Computed values

compound	space group	functional	result
chalcopyrite copper aluminum disulfide	-	GGA-PBE	volume of the conventional unit cell (Z = 4) 300.5 Å³
Bi3ScO3F6	R-3	r²SCAN	unit cell volume (hexagonal axes) 1225 Å³; number of atoms in the cell 78
AuScGeTe3	R3m	r2SCAN+rVV10	conventional cell volume (hexagonal axes, 18 atoms) 498.1 Å³
AlAsSiS	P3m1	MACE-MPA-0+D3(BJ) (machine-learned potential)	unit-cell volume (Z = 1) 89.84 Å³